Computed values

Compound	Symmetry	System	Theory	Work function [eV]
ZrMo3C2N2	C2/m	(010)-oriented surface, slab thickness = 7.4 Å	DFT (r2SCAN)	3.59
ScZrCo2Al	Imm2	(001)-oriented surface, Zr-terminated, with Co2Al beneath	DFT (r2SCAN)	2.67
Sc3P	Pnma	(010)-oriented surface, Sc-terminated, with ScP beneath	DFT (r2SCAN)	3.24
EuVO4	-	(001) film, about 11 Å thick	DFT (PBEsol)	6.81
NiCu3	Cmmm	(110)-oriented surface, terminated by 2 Cu, with NiCu beneath	DFT (r2SCAN)	4.90
Ge3Te4	C2/m	(100) surface	DFT (r2SCAN)	4.75
La5NiPb3	P63/mcm	(0001)-oriented surface, terminated by La (out of La2Ni), with La3Pb3 beneath	DFT (r2SCAN)	2.50
GdZnTl	P63/mmc	(10-11)-oriented surface, Zn-terminated, with Tl beneath	DFT (r2SCAN)	3.81
SrMgPd2	R-3m	(11-20)-oriented surface, slab thickness = 13.5 Å	DFT (PBEsol)	3.56
HfTiAl	P63/mmc	(10-13)-oriented surface	DFT (PBEsol)	3.88
PuSb	Fm-3m	(001)-oriented surface, slab thickness = 12.3 Å	DFT (PBEsol)	4.21
PdGa5	I4/mcm	(101) surface, ending in half a plane of Ga over Ga	DFT (r2SCAN)	4.24
Y5Ir3	P4/ncc	(110) surface, ending in Y2Ir2 over 2 Y	DFT (r2SCAN)	3.36
CsCl-type LiAg	Pm-3m	(110)-oriented surface	DFT (r2SCAN)	3.40
Ru4CuAl5	-	thin (110)-oriented layer, approx. thickness: 9 Å, orientation: {310} (parent cubic basis), substitution: Ir for outermost Ru	DFT (r2SCAN)	4.50
ScFeC2	P4/nmm	(100) surface, 6.6 Å film	PBEsol+SOC	3.82
Ni2Ga	P63/mmc	(21-31) surface, no spin	DFT (r2SCAN)	4.72
LaY4Al2	R-3m	(10-11)-oriented surface, slab thickness = 13.5 Å	v2-sregTM	3.16
Ti2CO	I41/amd	(100)-oriented surface	DFT (r2SCAN)	2.74
Y6RhSb2	P-62m	(0001)-oriented surface, Y3Rh-terminated, with Y3Sb2 beneath	r2SCAN+rVV10	3.25
ErLuNi	Pnma	(210) surface, no spin	DFT (r2SCAN)	3.48
VB	I41/amd	(001)-oriented surface	DFT (r2SCAN)	3.85
Au5Cu4Ge	P4/mmm	(110)-oriented surface, slab thickness = 6.6 Å	DFT (PBEsol)	5.05
TaNbMoP3	Cm	(010)-oriented surface, slab thickness = 8.2 Å	DFT (r2SCAN)	4.23
Zr4GaSi	P4/mcc	(101)-oriented surface, slab thickness = 8.3 Å	DFT (PBEsol)	3.56
Sc4Ru7Ge6	Im-3m	(211)-oriented surface	DFT-LDA	4.34
WFeSi	Pnma	(112) surface	DFT (r2SCAN)	4.66
Sc2Mg2CuAgAu2	P-4m2	(100)-oriented surface, ScMgCuAu-terminated, with ScMgAgAu beneath	DFT (r2SCAN)	3.71
HfMn	Pm-3m	(110)-oriented surface	DFT (r2SCAN)	4.26
Y8C3O	R-3m	(01-15)-oriented surface, terminated by 2 Y, with 2 C beneath	r2SCAN+rVV10	3.11
ReB2-type WB2	P63/mmc	(10-11) surface, ending in B over B and W	DFT (r2SCAN)	4.72
Y3Ni6Zn5	Immm	(123)-oriented surface, without spin polarization	DFT (r2SCAN)	3.80